* Mg1 O5 V4 (I4/mmm, #139), gap: HSE06, wavelength: 589, thickness: 500: r²SCAN with independent particles and HSE06's gap, at 589 nm refractive index at 589 nm 2.34, Δn at 589 nm 0.042